Calculated properties

1. Pd2CuIn3 intermetallic [P4/mmm, No. 123]: r2SCAN colour CIELAB (L*) 84, colour CIELAB (a*) -1, colour CIELAB (b*) 6, colour CIELAB (C*) 6
2. CaNiRuAs2 (calcium nickel ruthenium arsenide) [I-4m2, No. 119]: r2SCAN colour CIELAB (L*) 75, colour CIELAB (a*) -1, colour CIELAB (b*) 8, colour CIELAB (C*) 8
3. BaRuIrB2 (barium ruthenium iridium boride) [I-4m2, No. 119]: r2SCAN colour CIELAB (L*) 66, colour CIELAB (a*) -3, colour CIELAB (b*) 3, colour CIELAB (C*) 4
4. Fe4Co2SnSi (iron cobalt tin silicide) [P-4m2, No. 115]: r2SCAN colour CIELAB (L*) 80, colour CIELAB (a*) 1, colour CIELAB (b*) 3, colour CIELAB (C*) 3
5. HfPt5Al intermetallic [P4/mmm, No. 123]: r2SCAN colour CIELAB (L*) 81, colour CIELAB (a*) 1, colour CIELAB (b*) -4, colour CIELAB (C*) 4
6. BaPdAuIn2 intermetallic [P4/nmm, No. 129]: r2SCAN colour CIELAB (L*) 85, colour CIELAB (a*) 0.00, colour CIELAB (b*) 13, colour CIELAB (C*) 13
7. Y6AgS4 [Cmcm]: r2SCAN colour CIELAB (L*) 75, colour CIELAB (a*) 6, colour CIELAB (b*) 19, colour CIELAB (C*) 20
8. ZrZn2In intermetallic [P4/mmm, No. 123]: r2SCAN colour CIELAB (L*) 75, colour CIELAB (a*) -5, colour CIELAB (b*) -1, colour CIELAB (C*) 5
9. BaPt2InGa [P4/nmm]: r2SCAN colour CIELAB (L*) 82, colour CIELAB (a*) -1, colour CIELAB (b*) 16, colour CIELAB (C*) 16
10. BaScBi intermetallic [I4/mmm, No. 139]: r²SCAN+rVV10 colour CIELAB (L*) 68, colour CIELAB (a*) -1, colour CIELAB (b*) 1, colour CIELAB (C*) 1
11. MoIr5 intermetallic [Cmmm, No. 65]: r2SCAN colour CIELAB (L*) 87, colour CIELAB (a*) 0.00, colour CIELAB (b*) 2, colour CIELAB (C*) 2
12. LaY2ScIn4 intermetallic [R-3m, No. 166]: r2SCAN colour CIELAB (L*) 81, colour CIELAB (a*) 0.00, colour CIELAB (b*) 0.00, colour CIELAB (C*) 1
13. Sc2TiPd5 intermetallic [Pbam, No. 55]: r2SCAN colour CIELAB (L*) 75, colour CIELAB (a*) 0.00, colour CIELAB (b*) 2, colour CIELAB (C*) 2
14. PrP [Fm-3m]: r²SCAN+rVV10 colour CIELAB (L*) 64, colour CIELAB (a*) 2, colour CIELAB (b*) -1, colour CIELAB (C*) 2
15. Sc3PdIn3Ge2 (scandium palladium indium germanide) [P-62m, No. 189]: r2SCAN colour CIELAB (L*) 77, colour CIELAB (a*) 0.00, colour CIELAB (b*) -1, colour CIELAB (C*) 1
16. Ga3Ge (gallium germanide) [P6_3/mmc, No. 194]: r2SCAN colour CIELAB (L*) 97, colour CIELAB (a*) 0.00, colour CIELAB (b*) 0.00, colour CIELAB (C*) 0.00